Within r2SCAN meta-GGA, BaPdCuGa2 (P4/nmm, no. 129) is found to have a formation energy of -0.47 eV/atom.